Simulation summary

crystal, space group, theory, result
silicon-I, -, DFT (r2SCAN), unit-cell volume (8 atoms) 161.4 Å³
C28H24N2O4Te4, P-1, r2SCAN+rVV10, unit-cell volume (62 atoms) 700.2 Å³
AlGaIn2N4, Pm, DFT (PBE), unit-cell volume 107.5 Å³; number of formula units Z 1; volume per atom 13.43 Å³
Ge4Hf2Ni4Ti, Immm, HISS, unit-cell volume 312.2 Å³; number of formula units Z 2
In2Ga2Sb3As, P3m1, DFT (r2SCAN), unit-cell volume 243.9 Å³; number of formula units Z 1
AlGaS3, Pnma, PET-OMat-S (machine-learned potential), unit-cell volume 430.0 Å³; number of atoms in the cell 20; volume per atom 21.50 Å³
NiSi3Sr, I4mm, DFT (r2SCAN), unit-cell volume (Z = 2) 170.2 Å³; volume per atom 17.02 Å³
O9P3Sn, P-6c2, DFT (r2SCAN), unit-cell volume (26 atoms) 404.3 Å³; volume per atom 15.55 Å³
GaPt2Sc, P4/mmm, optB88-vdW, unit-cell volume (Z = 1) 66.43 Å³; volume per atom 16.61 Å³
HfSSe, C2/c, HSE06+D3, unit-cell volume (Z = 8) 581.6 Å³
Ce4IrS2Se, P2/m, DFT (PBEsol), unit-cell volume (8 atoms) 185.1 Å³
RbAgC2, P4/mmm, DFT (PBEsol), unit-cell volume 104.6 Å³; number of atoms in the cell 4
AsIIn2O4, P-1, r2SCAN+rVV10, unit-cell volume (32 atoms) 608.3 Å³
C5Nb2Ta3, C2/m, DFT (PBE), unit-cell volume 224.9 Å³; number of formula units Z 2; volume per atom 11.25 Å³
TaMoC2, P-3m1, revTPSS, unit-cell volume (Z = 1) 43.95 Å³; volume per atom 10.99 Å³
Ti4NbMo3N4, I4mm, DFT (r2SCAN), unit-cell volume 290.0 Å³; number of formula units Z 2; volume per atom 12.08 Å³
KFeRuF7, Imma, DFT (r2SCAN), unit-cell volume (40 atoms) 603.6 Å³
AlN4ScY2, P2/m, DFT (LDA), unit-cell volume 94.44 Å³; number of formula units Z 1
ThFe4As12, Im-3, DFT (r2SCAN), unit-cell volume (34 atoms) 567.1 Å³
Ba2Ca2Cu2Ga2O6SSe, Pmma, HSE06+D3, unit-cell volume 473.6 Å³; number of formula units Z 2; volume per atom 14.80 Å³
Cu2MgZn, Fm-3m, DFT (PBEsol), unit-cell volume 215.1 Å³; number of formula units Z 4
Mo2N4TaW, P-3m1, DFT (LDA), unit-cell volume 79.38 Å³; number of atoms in the cell 8; volume per atom 9.922 Å³
rutile-type silica, -, DFT (r2SCAN), unit-cell volume (Z = 2) 46.74 Å³; volume per atom 7.791 Å³
cubic perovskite potassium manganese chloride, -, r2SCAN+U, unit-cell volume (5 atoms) 126.9 Å³; volume per atom 25.38 Å³
GeS2, Pnnm, DFT (PBEsol), unit-cell volume 123.1 Å³; number of formula units Z 2
face-centered cubic platinum, -, DFT (PBEsol), unit-cell volume (4 atoms) 60.06 Å³
H3ISr2, P-3m1, DFT (r2SCAN), unit-cell volume (Z = 1) 119.3 Å³
N4PmSmTb2, P2/m, DFT (r2SCAN), unit-cell volume (8 atoms) 125.2 Å³
AsCaLi, P-62m, PET-OMAD-S (machine-learned potential), unit-cell volume 182.7 Å³; number of atoms in the cell 9
Cd3MgS3Se, P3m1, AM05, unit-cell volume 202.9 Å³; number of atoms in the cell 8
MgPtSi, P-62m, DFT (r2SCAN), unit-cell volume 142.9 Å³; number of formula units Z 3
GeNi2Si, Pmn2_1, PET-MAD-S 1.6 (machine-learned potential), unit-cell volume 100.8 Å³; number of formula units Z 2